Simulation summary

Compound; Symmetry; Theory; Result
AlIn2P2Sb; #44; PET-OMat-S (machine-learned potential); volume of the conventional unit cell (Z = 2) 329.7 Å³
lanthanum scandate; #12; SevenNet-l3i5 (machine-learned potential); volume of the conventional unit cell (20 atoms) 329.9 Å³
Al8Co3Ni5; #47; PBEsol; "volume of the conventional unit cell (Z = 1) 185.2 Å³; volume per atom 11.57 Å³"
TaNSe; #14; PET-MAD-S 1.6 (machine-learned potential); volume of the conventional unit cell (12 atoms) 176.5 Å³
Mo3Ta2N5; #187; PET-OMat-S (machine-learned potential); "volume of the conventional unit cell 104.9 Å³; number of atoms in the cell 10; volume per atom 10.49 Å³"
C3H3IN2O3; #11; r2SCAN+D3(BJ); volume of the conventional unit cell (Z = 2) 310.3 Å³
Ga3Al2BP6; #25; PET-MAD-S 1.6 (machine-learned potential); volume of the conventional unit cell (Z = 1) 224.6 Å³
Al2In3As2Sb3; #160; r2SCAN; "volume of the conventional unit cell (hexagonal axes) 901.8 Å³; number of formula units Z 3; volume per atom 30.06 Å³"
YSeH; #187; LDA; "volume of the conventional unit cell 46.91 Å³; number of formula units Z 1"
silver aluminum oxide; #194; AM05; "volume of the conventional unit cell 87.86 Å³; number of formula units Z 2"
BiIn4Sb3S8; #166; MACE-MPA-0 (machine-learned potential); "volume of the conventional unit cell (hexagonal axes) 1228 Å³; number of formula units Z 3"
MoV2B2; #127; r2SCAN; volume of the conventional unit cell (Z = 2) 103.5 Å³
Mo3RuSc17O36; #1; r2SCAN; "volume of the conventional unit cell 644.1 Å³; number of formula units Z 1"
sodium hexanitroiridate(III); #166; r2SCAN; "volume of the conventional unit cell (hexagonal axes) 803.2 Å³; number of formula units Z 3"
Ni2Rh5Ti; #139; PET-OMat-S (machine-learned potential); "volume of the conventional unit cell 214.5 Å³; number of atoms in the cell 16"
Ni2CaSrAs2; #164; r2SCAN; "volume of the conventional unit cell 122.3 Å³; number of formula units Z 1"